First-principles data

| formula | space group | case | functional | result |
|---|---|---|---|---|
| W10Re2GeSi | Pmma | (001) surface, slab: large | r2SCAN | ΔE_H$_{2}$O* (r2SCAN) -0.59 eV; ΔE_NH$_{3}$* (r2SCAN) -1.11 eV; r2SCAN adsorption energy difference (H$_{2}$O minus NH$_{3}$) 0.53 eV |
| SrLa2TeO7 | P21/c | - | r2SCAN | elastic stiffness C46 -7.1 GPa |
| hexagonal YAg$_{3}$Zn$_{2}$ | P6$_{3}$/mmc, No. 194 | - | r2SCAN | unscreened Drude plasma energy 5.73 eV; lowest of the three principal unscreened plasma energies 5.68 eV; lowest-energy plasmon 9.55 eV; −ε′/ε″ (633 nm) 1.5; solar energy absorption of an opaque layer 27 %; visible light transmittance of a 10 nm film 39 % |
| trigonal NaLi$_{2}$AcP$_{2}$ | P$\bar{3}$m1, No. 164 | - | LDA | computed E$_{g}$ (direct) 1.050 eV |